First-principles data

Ba2GeTe2F2 (P-4m2) / r2SCAN+rVV10 / EFG Vzz (Ba): 5.76 ×10²¹ V/m² / EFG asymmetry parameter η at the Ba site: 0.21 / abs(CQ) for Ba: 32.9 MHz / position of the highest-frequency peak in the barium NQR spectrum: 16.6 MHz / EFG Vzz (Ge): -1.14 ×10²¹ V/m² / EFG asymmetry parameter η at the Ge site: 0.00
PdPt5Zn2 (Pbam) / r2SCAN / EFG Vzz (Pd): -2.71 ×10²¹ V/m² / EFG asymmetry parameter η at the Pd site: 0.29 / abs(CQ) for Pd: 43.2 MHz / position of the highest-frequency peak in the palladium NQR spectrum: 12.7 MHz / EFG Vzz (Zn): 0.33 ×10²¹ V/m² / EFG asymmetry parameter η at the Zn site: 0.48
AgAuCaZn₂ (Imm2) / r2SCAN / EFG Vzz (Ca): 1.95 ×10²¹ V/m² / EFG asymmetry parameter η at the Ca site: 0.25 / abs(CQ) for Ca: 1.92 MHz / position of the highest-frequency peak in the calcium NQR spectrum: 0.409 MHz / EFG Vzz (Ag): 1.73 ×10²¹ V/m²
CuHf₂LaP₄ (Cmcm) / r2SCAN / EFG Vzz (La): 9.21 ×10²¹ V/m² / EFG asymmetry parameter η at the La site: 0.80 / abs(CQ) for La: 45.9 MHz / position of the highest-frequency peak in the lanthanum NQR spectrum: 9.15 MHz / EFG Vzz (Hf): -1.58 ×10²¹ V/m² / EFG asymmetry parameter η at the Hf site: 0.53
AgAu₂Ba₆Ni (R3) / r2SCAN / EFG Vzz (Ni): 0.05 ×10²¹ V/m² / EFG asymmetry parameter η at the Ni site: 0.00 / abs(CQ) for Ni: 0.199 MHz / position of the highest-frequency peak in the nickel NQR spectrum: 0.100 MHz / EFG Vzz (Ag): -0.72 ×10²¹ V/m² / EFG asymmetry parameter η at the Ag site: 0.00
CCo₄Mn₂Sn₂ (I4/mmm) / r2SCAN / EFG Vzz (Mn): -6.10 ×10²¹ V/m² / EFG asymmetry parameter η at the Mn site: 0.00 / abs(CQ) for Mn: 48.7 MHz / position of the highest-frequency peak in the manganese NQR spectrum: 14.6 MHz / EFG Vzz (Co): -2.84 ×10²¹ V/m² / EFG asymmetry parameter η at the Co site: 0.84
B₂Ca₂InRh₅ (P4/mbm) / r2SCAN / EFG Vzz (Ca): 4.67 ×10²¹ V/m² / EFG asymmetry parameter η at the Ca site: 0.32 / abs(CQ) for Ca: 4.61 MHz / position of the highest-frequency peak in the calcium NQR spectrum: 0.978 MHz / EFG Vzz (In): 7.78 ×10²¹ V/m² / EFG asymmetry parameter η at the In site: 0.00
Ca₂CuZn₃ (Fmmm) / r2SCAN / EFG Vzz (Cu): 3.79 ×10²¹ V/m² / EFG asymmetry parameter η at the Cu site: 0.01 / abs(CQ) for Cu: 20.2 MHz / position of the highest-frequency peak in the copper NQR spectrum: 10.1 MHz
AsBa₂InTe₅ (Cmc2₁) / r2SCAN+rVV10 / EFG Vzz (In): 4.86 ×10²¹ V/m² / EFG asymmetry parameter η at the In site: 0.50 / abs(CQ) for In: 90.7 MHz / position of the highest-frequency peak in the indium NQR spectrum: 14.8 MHz / EFG Vzz (As): -8.89 ×10²¹ V/m² / EFG asymmetry parameter η at the As site: 0.48
calomel (ClHg) / r2SCAN+rVV10 / EFG Vzz (Cl): 11.8 ×10²¹ V/m² / EFG asymmetry parameter η at the Cl site: 0.00 / abs(CQ) for Cl: 23.3 MHz / position of the highest-frequency peak in the chlorine NQR spectrum: 11.7 MHz
La2RhIr4B4 (Fmmm) / r2SCAN / EFG Vzz (La): -20.8 ×10²¹ V/m² / EFG asymmetry parameter η at the La site: 0.93 / abs(CQ) for La: 104 MHz / position of the highest-frequency peak in the lanthanum NQR spectrum: 20.2 MHz / EFG Vzz (Rh): -7.23 ×10²¹ V/m²
Ag₂GaSe₃ (Cc) / r2SCAN+rVV10 / EFG Vzz (Ga): -2.43 ×10²¹ V/m² / EFG asymmetry parameter η at the Ga site: 0.82 / abs(CQ) for Ga: 10.0 MHz / position of the highest-frequency peak in the gallium NQR spectrum: 5.56 MHz
HfIr₄Si₃Y₂ (P4̄m2) / r2SCAN / EFG Vzz (Y): 3.87 ×10²¹ V/m² / EFG asymmetry parameter η at the Y site: 0.09 / EFG asymmetry parameter η at the Hf site: 0.00
Ag₂HfNa₂Se₄ (C2/m) / r2SCAN / EFG Vzz (Na): 0.67 ×10²¹ V/m² / EFG asymmetry parameter η at the Na site: 0.53 / abs(CQ) for Na: 1.68 MHz / position of the highest-frequency peak in the sodium NQR spectrum: 0.875 MHz / EFG Vzz (Ag): -2.59 ×10²¹ V/m² / EFG asymmetry parameter η at the Ag site: 0.29
AuNNi₃ (Pmmm) / r2SCAN / EFG Vzz (N): -3.43 ×10²¹ V/m² / EFG asymmetry parameter η at the N site: 0.15 / abs(CQ) for N: 1.70 MHz / position of the highest-frequency peak in the nitrogen NQR spectrum: 1.34 MHz
Fe₂Si (Pnma) / r2SCAN / EFG Vzz (Si): -2.02 ×10²¹ V/m² / EFG asymmetry parameter η at the Si site: 0.30
Na2CdSnS4 (I-4) / r2SCAN+rVV10 / EFG Vzz (Cd): 5.69 ×10²¹ V/m² / EFG asymmetry parameter η at the Cd site: 0.00 / EFG Vzz (Sn): 5.68 ×10²¹ V/m² / EFG asymmetry parameter η at the Sn site: 0.00 / EFG Vzz (S): 12.6 ×10²¹ V/m² / EFG asymmetry parameter η at the S site: 0.55
IrZnB (P21/m) / r2SCAN / EFG Vzz (Zn): 7.94 ×10²¹ V/m² / EFG asymmetry parameter η at the Zn site: 0.60 / abs(CQ) for Zn: 23.4 MHz / position of the highest-frequency peak in the zinc NQR spectrum: 6.62 MHz / EFG Vzz (B): -0.90 ×10²¹ V/m²
ordered Ba₀.₅Sr₀.₅InSn (P6₃/mmc) / r2SCAN / EFG Vzz (Sn): -5.47 ×10²¹ V/m² / EFG asymmetry parameter η at the Sn site: 0.00
AgBiCl₆Sr (P3̄1c) / r2SCAN+rVV10 / EFG Vzz (Bi): 4.90 ×10²¹ V/m² / EFG asymmetry parameter η at the Bi site: 0.00 / abs(CQ) for Bi: 50.0 MHz / position of the highest-frequency peak in the bismuth NQR spectrum: 8.34 MHz / EFG Vzz (Cl): 10.0 ×10²¹ V/m² / EFG asymmetry parameter η at the Cl site: 0.66
SrRhSi2 (R-3m) / r2SCAN / EFG Vzz (Si): 1.69 ×10²¹ V/m² / EFG asymmetry parameter η at the Si site: 0.00
TiFeNi14 (P4/mmm) / r2SCAN / EFG Vzz (Ti): -1.00 ×10²¹ V/m² / EFG asymmetry parameter η at the Ti site: 0.00 / abs(CQ) for Ti: 5.96 MHz / position of the highest-frequency peak in the titanium NQR spectrum: 1.28 MHz / EFG Vzz (Fe): -0.75 ×10²¹ V/m² / EFG asymmetry parameter η at the Fe site: 0.00
Ba₃P₂Se₈ (P3̄m1) / r2SCAN+rVV10 / EFG Vzz (P): -0.012 ×10²¹ V/m² / EFG asymmetry parameter η at the P site: 0.00
Ga₃Ir₂Sr₂ (C2/m) / r2SCAN / EFG Vzz (Sr): -9.53 ×10²¹ V/m² / EFG asymmetry parameter η at the Sr site: 0.41 / abs(CQ) for Sr: 70.3 MHz / position of the highest-frequency peak in the strontium NQR spectrum: 11.5 MHz